DFT results

SrAu in Pnma, No. 62 by r2SCAN meta-GGA → conventional cell volume (8 atoms) 234.9 Å³
Al2ZrO5 in Cmcm, No. 63 by r2SCAN meta-GGA → volume of the unit cell 356.4 Å³, number of formula units Z 4
KZnHgAlS4 in C2, No. 5 by DFT (PBEsol) → unit cell volume 371.1 Å³, number of atoms in the cell 16
NiPt in Pm-3m, No. 221 by HISS → cell volume V (2 atoms) 25.32 Å³
IrO3F in P-1, No. 2 by r²SCAN+rVV10 → unit-cell volume 1002 Å³, number of atoms in the cell 80
Pb2ScNbO6 in P4/mmm by DFT (PBEsol) → cell volume 132.3 Å³, number of formula units Z 1
TiAl5Mo3Ni3 in Cmm2, No. 35 by r2SCAN meta-GGA → cell volume (24 atoms) 327.3 Å³
CaHf3N4 in P6_3/mmc, No. 194 by r2SCAN meta-GGA → unit cell volume (16 atoms) 195.5 Å³
Ta5Nb5Mo2 in C2/m, No. 12 by r2SCAN meta-GGA → unit-cell volume 421.4 Å³, number of formula units Z 2, volume per atom 17.56 Å³
PdNi2InSb in P3m1, No. 156 by mBEEF → conventional cell volume (Z = 1) 80.59 Å³, volume per atom 16.12 Å³
Y3Rh2As2 in R-3m by DFT (PBE) → unit-cell volume (hexagonal axes, Z = 3) 485.5 Å³
EuMoCoP2 in I-4m2 by r2SCAN meta-GGA (remark: doubtful: it relaxed to a cell whose proportions differ from the given one's by over 8%) → volume of the unit cell (Z = 2) 174.1 Å³
MoO3 in Cmcm, No. 63 by DFT (PBEsol) → cell volume V 225.6 Å³, number of formula units Z 4
Pd3Cu2Sb in Cmmm by HSE06 hybrid DFT → unit cell volume (12 atoms) 179.0 Å³
Zr2Ge in I4/mcm, No. 140 by DFT (PBEsol) → unit cell volume 233.3 Å³, number of atoms in the cell 12, volume per atom 19.44 Å³
Ta2NiSi2 in Immm, No. 71 by r²SCAN+rVV10 → unit cell volume (10 atoms) 138.4 Å³
BaO2 in C2/m by PET-OMAD-S+D3(BJ) (machine-learned potential) → conventional cell volume (6 atoms) 94.57 Å³, volume per atom 15.76 Å³
MnHfBr6 in R-3, No. 148 by HSE06 hybrid DFT → cell volume (hexagonal axes) 713.2 Å³, number of formula units Z 3, volume per atom 29.72 Å³
MgB2O4 in Pbcn, No. 60 by r²SCAN+rVV10 → unit cell volume (Z = 4) 267.4 Å³
LuLi2GaS4 in I-4, No. 82 by PET-OMat-S (machine-learned potential) → unit cell volume 362.3 Å³, number of atoms in the cell 16
SrPtPb in P2_13, No. 198 by BEEF-vdW → unit-cell volume (Z = 4) 380.1 Å³
Fe3Ni5 in P4/mmm, No. 123 by PET-OMat-S (machine-learned potential) → unit cell volume 88.59 Å³, number of formula units Z 1
CoNi2Ga6 in P-3m1, No. 164 by DFT (PBEsol) → cell volume V (9 atoms) 132.1 Å³
CoAu7 in Fm-3m, No. 225 by HSE12 (remark: not the ground state) → conventional cell volume 547.9 Å³, number of atoms in the cell 32
HfO2 in Pa-3 by DFT (PBEsol) (remark: doubtful: two programs disagree under PBEsol) → unit cell volume 134.7 Å³, number of atoms in the cell 12
TiRuCN in I-4m2, No. 119 by DFT (PBEsol) → volume of the unit cell 153.1 Å³, number of formula units Z 4
Bi2STeI2 in P3m1, No. 156 by optPBE-vdW → cell volume V 224.5 Å³, number of formula units Z 1
D022 TaPt3 in I4/mmm by HSE06 hybrid DFT → volume of the conventional unit cell 123.7 Å³, number of atoms in the cell 8, volume per atom 15.47 Å³
Li2MgTiO4 in I-4, No. 82 by r2SCAN meta-GGA → cell volume (16 atoms) 181.4 Å³, volume per atom 11.34 Å³
La2CuZnAl6 in P4mm, No. 99 by WC → conventional cell volume (Z = 1) 194.8 Å³
Mg3N2 in Pn-3m, No. 224 by HSE06 hybrid DFT → volume of the conventional unit cell (10 atoms) 124.9 Å³
B4N3P in Cm, No. 8 by DFT (PBEsol) → volume of the conventional unit cell (Z = 2) 141.8 Å³